Ag2Cu3Ni6Ir (Immm, orthorhombic) by PET-OMat-S (machine-learned potential) => conventional cell volume 300.1 Å³, number of formula units Z 2, volume per atom 12.51 Å³
AgBa2KBr6 (R3, rhombohedral) by DFT-PBEsol => conventional cell volume (hexagonal axes, 30 atoms) 1100 Å³
SnGe2 (C2/m, monoclinic) by MACE-MPA-0 (machine-learned potential) => conventional cell volume (12 atoms) 324.6 Å³
Bi6Au3Pt (P2_1/c, monoclinic) by r2SCAN+rVV10 => conventional cell volume 520.2 Å³, number of formula units Z 2, volume per atom 26.01 Å³
Li4MoO4 (I4/m) by PET-OMat-S (machine-learned potential) => conventional cell volume 191.3 Å³, number of atoms in the cell 18, volume per atom 10.63 Å³
Sn2In2AuSb (R-3m, rhombohedral) by r2SCAN+SOC => conventional cell volume (hexagonal axes) 462.1 Å³, number of formula units Z 3
Ga2AgTa (P4/mmm, tetragonal) by DFT-PBEsol => conventional cell volume (Z = 1) 63.57 Å³
PmMg16Al12 (I-43m) by DFT-r2SCAN => conventional cell volume (58 atoms) 1152 Å³
FeMn (Pm-3m, cubic) by DFT-r2SCAN => conventional cell volume (2 atoms) 25.32 Å³
SnCsSb (R3m, rhombohedral) by DFT (LDA) => conventional cell volume (hexagonal axes) 347.8 Å³, number of formula units Z 3
AuPt3 (Cmmm, orthorhombic) by DFT-r2SCAN => conventional cell volume (8 atoms) 126.6 Å³
Sr3Co4Ge4 (I-43m) by DFT-r2SCAN => conventional cell volume 421.3 Å³, number of atoms in the cell 22